Q: What does r²SCAN+rVV10 give for TlYCl$_{4}$ [#15]?
A: The electron density of states mass is 2.4 m_e, the effective density of conduction states at 300 K is 9.1e+19 per cm³, the distance to the next conduction band is 0.06 eV, the hole mass is 1.6 m_e, the hole density of states mass is 3.7 m_e and the effective density of valence states at 300 K is 1.8e+20 per cm³.

Q: What does r²SCAN+rVV10 give for Ca6ThTe8 [Fm-3m]?
A: The electron density of states mass is 1.2 m_e, the effective density of conduction states at 300 K is 3.2e+19 per cm³, the distance to the next conduction band is 0.00 eV, the hole mass is 1.0 m_e, the hole density of states mass is 1.9 m_e and the effective density of valence states at 300 K is 6.7e+19 per cm³.

Task: estimate the r²SCAN+rVV10 result for Ba7AgGa5Se15 [P31c].
Answer: electron density of states mass 0.30 m_e, effective density of conduction states at 300 K 4e+18 per cm³, distance to the next conduction band 0.19 eV, hole mass 2.5 m_e, hole density of states mass 3.5 m_e and effective density of valence states at 300 K 1.6e+20 per cm³

Task: estimate the r2SCAN result for SrGaSbO [P63mc].
Answer: electron density of states mass 1.3 m_e, effective density of conduction states at 300 K 3.9e+19 per cm³, distance to the next conduction band 0.00 eV, hole mass 0.45 m_e, hole density of states mass 1.1 m_e and effective density of valence states at 300 K 2.9e+19 per cm³

Q: What does r²SCAN+rVV10 give for C20H26Cl4F2N8P4 [P-1]?
A: The electron density of states mass is 8.6 m_e, the effective density of conduction states at 300 K is 6.4e+20 per cm³, the distance to the next conduction band is 0.01 eV, the hole mass is 11 m_e, the hole density of states mass is 8.5 m_e and the effective density of valence states at 300 K is 6.2e+20 per cm³.

Q: What does r²SCAN+rVV10 give for Na$_{2}$AgPaBr$_{8}$ [#10]?
A: The electron density of states mass is 27 m_e, the effective density of conduction states at 300 K is 3.5e+21 per cm³, the distance to the next conduction band is 0.15 eV, the hole mass is 1.6 m_e, the hole density of states mass is 3.3 m_e and the effective density of valence states at 300 K is 1.5e+20 per cm³.

Q: What does r2SCAN give for RbLiRuF$_{6}$ [#149]?
A: The electron density of states mass is 29 m_e, the effective density of conduction states at 300 K is 3.9e+21 per cm³, the distance to the next conduction band of its spin is 0.00 eV, the distance to the conduction bottom of the other spin is 1.80 eV, the hole density of states mass is 23 m_e and the effective density of valence states at 300 K is 2.8e+21 per cm³.

Task: estimate the r²SCAN+U result for NaCeP$_{2}$O$_{7}$ [#62].
Answer: electron density of states mass 14 m_e, effective density of conduction states at 300 K 1.3e+21 per cm³, distance to the next conduction band of its spin 0.00 eV, distance to the conduction bottom of the other spin 0.88 eV, hole density of states mass 25 m_e and effective density of valence states at 300 K 3.1e+21 per cm³

Task: estimate the r²SCAN+U result for Na2Mn3Cl8 [R-3m].
Answer: electron density of states mass 6.2 m_e, effective density of conduction states at 300 K 3.9e+20 per cm³, distance to the next conduction band of its spin 0.00 eV, hole mass 3.7 m_e, hole density of states mass 5.6 m_e and effective density of valence states at 300 K 3.3e+20 per cm³

Q: What does r²SCAN+U+rVV10 give for TlFe$_{2}$AuBr$_{8}$ [#2]?
A: The electron density of states mass is 15 m_e, the effective density of conduction states at 300 K is 1.5e+21 per cm³, the distance to the next conduction band of its spin is 0.02 eV, the hole mass is 3.0 m_e, the hole density of states mass is 3.4 m_e and the effective density of valence states at 300 K is 1.6e+20 per cm³.

Q: What does r²SCAN+rVV10 give for CsReCl4 [Ama2]?
A: The electron density of states mass is 10 m_e, the effective density of conduction states at 300 K is 8.1e+20 per cm³, the distance to the next conduction band is 0.00 eV, the hole density of states mass is 15 m_e, the effective density of valence states at 300 K is 1.5e+21 per cm³ and the distance to the next valence band is 0.00 eV.

Q: What does r2SCAN give for Rb2NaCrH6 [Fm-3m]?
A: The electron density of states mass is 0.97 m_e, the effective density of conduction states at 300 K is 2.4e+19 per cm³, the distance to the next conduction band of its spin is 0.40 eV and the distance to the next valence band of its spin is 0.00 eV.

Task: estimate the r2SCAN result for Rb$_{2}$LiAlH$_{6}$ [#164].
Answer: electron density of states mass 0.46 m_e, effective density of conduction states at 300 K 7.7e+18 per cm³, distance to the next conduction band 1.87 eV, hole mass 1.2 m_e, hole density of states mass 3.1 m_e and effective density of valence states at 300 K 1.3e+20 per cm³

Q: What does r²SCAN+rVV10 give for Na5I4Br [I4/mmm]?
A: The electron density of states mass is 0.30 m_e, the effective density of conduction states at 300 K is 4.1e+18 per cm³, the distance to the next conduction band is 0.88 eV, the hole mass is 2.3 m_e, the hole density of states mass is 4.8 m_e and the effective density of valence states at 300 K is 2.6e+20 per cm³.

Q: What does r2SCAN give for Sr2Sn(OH)8 [P21/c]?
A: The electron density of states mass is 0.45 m_e, the effective density of conduction states at 300 K is 7.7e+18 per cm³, the distance to the next conduction band is 1.11 eV, the hole mass is 8.9 m_e, the hole density of states mass is 12 m_e and the effective density of valence states at 300 K is 1e+21 per cm³.

Q: What does r²SCAN+U+rVV10 give for LiMnInBr4 [P21/m]?
A: The electron density of states mass is 2.9 m_e, the effective density of conduction states at 300 K is 1.2e+20 per cm³, the distance to the next conduction band of its spin is 0.00 eV, the hole mass is 1.6 m_e, the hole density of states mass is 3.1 m_e and the effective density of valence states at 300 K is 1.4e+20 per cm³.

Q: What does r2SCAN give for Cu2HfS3 [P21/m]?
A: The electron density of states mass is 2.6 m_e, the effective density of conduction states at 300 K is 1.1e+20 per cm³, the distance to the next conduction band is 0.22 eV, the hole mass is 0.69 m_e, the hole density of states mass is 0.90 m_e and the effective density of valence states at 300 K is 2.2e+19 per cm³.

Task: estimate the r²SCAN+rVV10 result for C18H12ClN5 [P-1].
Answer: electron density of states mass 3.5 m_e, effective density of conduction states at 300 K 1.7e+20 per cm³, distance to the next conduction band 0.10 eV, hole mass 12 m_e, hole density of states mass 9.0 m_e and effective density of valence states at 300 K 6.7e+20 per cm³